First-principles data

r2SCAN+SOC predicts that rhombohedral Ga5P4As (space group R3m, rhombohedral) has a unit-cell volume (hexagonal axes) of 621.8 Å³ and a number of formula units Z of 3. r2SCAN0 predicts that ZnTe (space group F-43m) has a unit-cell volume of 228.0 Å³ and a number of atoms in the cell of 8. PET-OMat-S (machine-learned potential) gives hcp cadmium metal a cell volume of 45.34 Å³ and a number of atoms in the cell of 2. r2SCAN meta-GGA predicts that rhombohedral caesium hexafluorobromate (space group R-3m, rhombohedral) has a volume of the unit cell (hexagonal axes, 24 atoms) of 442.1 Å³.